[r²SCAN+U+rVV10] MnSeO4·5H2O in P-1, (01-1) surface, ending in H (out of OH2) over H, O, OH (out of O2H), H, O (out of O2H), O, SeH2, OH (out of OH2) and H, from the bulk band edges: surface ionization energy = 5.62 eV
[GGA-PBEsol] (010)-oriented Sn2CaRb2Se4 surface in C2/m, #12, 6.2 Å film (remark: doubtful: the cell's symmetry or starting geometry may have kept it from a lower structure): surface ionization energy = 4.45 eV